crystal, space group, case, functional, result
CoIrZn6, Pmm2, -, r2SCAN, cell volume per atom 13.2 Å^3/atom
SnTaTi2, Ama2, -, MACE-MPA-0 (machine-learned potential), K_0 130 GPa
V2Ta2NiCo6, P3m1, "(0001) biaxial strain, ε_∥ = -4.5%, ε_⊥ = 0", PBEsol, density of states N(E) averaged over approximately E_F ± 0.4 eV 0.773 states/eV per atom; E_strained − E_unstrained 102.1 meV/atom; average in-plane stress (σ_xx + σ_yy)/2 (tensile > 0) -33.51 GPa
PtPd5Zr6, P-1, -, r2SCAN, formation enthalpy -0.69 eV/atom
Zn5Au4Ir, P4/mmm, -, r2SCAN, density of states at the Fermi level 0.24 per eV per atom
(0001) Ga3Cu3Pd surface, P63/m, film 4.2 angstroms in thickness, PET-OMAD-S (machine-learned potential), surface formation energy 1.06 J/m²
AuCo3Sb12, R-3, -, r²SCAN+rVV10, formation enthalpy -0.07 eV/atom
VTl3Cs3Br8, R-3m, -, r²SCAN+U+rVV10 shifted to the HSE06 gap, "direct optical absorption onset E_onset at 1 μm⁻¹ 4.53 eV; calculated absorption threshold measured from the band-gap energy 1.23 eV; direct optical absorption onset E_onset at 10 μm⁻¹ 5.14 eV; linear absorption coefficient (direct transitions, 589 nm) 0.00 per μm; ideal solar conversion efficiency of a 0.5 micron thick PV cell without phonon-assisted absorption 0.5 %"